DFT results

Calculations on LiMgTi2TaC2O3 (R3m) with isotropic Eliashberg theory in r2SCAN yield a r2SCAN-based critical temperature within the isotropic Migdal–Eliashberg formalism of 0.7 K.